Formula, Space group, Method, Remark, Energy of mixing from Fr3HF2 and Cs3HF2 in the P-3m1 structure [meV/atom]
Fr₃Cs₃H₂F₄, "C2/m, monoclinic", r2SCAN+D3(BJ)-ATM, doubtful: it includes the strain energy of another functional's geometry, 0.748